Calculated properties

| crystal | symmetry | theory | result |
|---|---|---|---|
| In6GaSn2 | C2/m | r2SCAN | cohesive energy 2.57 eV per atom; total DOS at the Fermi energy 0.39 per eV per atom; γ_band 8.19 mJ/(mol K²); calculated density 7.07 g cm⁻³; ΔHf (incl. SOC) 0.074 eV per atom |
| CaAs | P6_3/mmc | r²SCAN+rVV10 | cohesive energy 3.90 eV per atom; total DOS at the Fermi energy 0.23 per eV per atom; γ_band 1.08 mJ/(mol K²); calculated density 3.71 g cm⁻³ |
| La2Ni3CuAs4 | P-4m2 | r2SCAN | cohesive energy 4.62 eV per atom; total DOS at the Fermi energy 0.33 per eV per atom; γ_band 7.8 mJ/(mol K²); calculated density 7.85 g cm⁻³ |
| FeIn3 | P4_2/mnm | r2SCAN | cohesive energy 2.91 eV per atom; total DOS at the Fermi energy 0.24 per eV per atom; γ_band 2.28 mJ/(mol K²); calculated density 7.62 g cm⁻³ |
| LaCoNiAs2 | I-4m2 | r2SCAN | cohesive energy 4.64 eV per atom; total DOS at the Fermi energy 0.50 per eV per atom; γ_band 5.90 mJ/(mol K²); calculated density 7.65 g cm⁻³ |
| BaNiNpSe3 | Cmcm | r²SCAN+rVV10 | cohesive energy 4.99 eV per atom; total DOS at the Fermi energy 0.40 per eV per atom; γ_band 5.64 mJ/(mol K²); calculated density 7.29 g cm⁻³; ΔHf (incl. SOC) -1.606 eV per atom |
| AgIn7 | Fm-3m | r2SCAN | cohesive energy 2.43 eV per atom; total DOS at the Fermi energy 0.39 per eV per atom; γ_band 7.36 mJ/(mol K²); calculated density 7.58 g cm⁻³ |
| PdZnIn4 | P4/mmm | r2SCAN | cohesive energy 2.79 eV per atom; total DOS at the Fermi energy 0.35 per eV per atom; γ_band 4.98 mJ/(mol K²); calculated density 7.82 g cm⁻³ |
| Ti2Mn3Si | P6_3/mmc | r2SCAN | cohesive energy 4.33 eV per atom; total DOS at the Fermi energy 0.60 per eV per atom; γ_band 8.40 mJ/(mol K²); calculated density 5.92 g cm⁻³ |
| MgIrGa | I2_12_12_1 | r2SCAN | cohesive energy 4.40 eV per atom; total DOS at the Fermi energy 0.25 per eV per atom; γ_band 1.74 mJ/(mol K²); calculated density 9.94 g cm⁻³; ΔHf (incl. SOC) -0.490 eV per atom |
| CoPd5Cu2 | I4/mmm | r2SCAN | cohesive energy 4.16 eV per atom; total DOS at the Fermi energy 0.57 per eV per atom; γ_band 10.72 mJ/(mol K²); calculated density 10.79 g cm⁻³ |
| In7Bi | I4/mmm | r2SCAN | cohesive energy 2.36 eV per atom; total DOS at the Fermi energy 0.42 per eV per atom; γ_band 7.92 mJ/(mol K²); calculated density 7.69 g cm⁻³; ΔHf (incl. SOC) 0.027 eV per atom |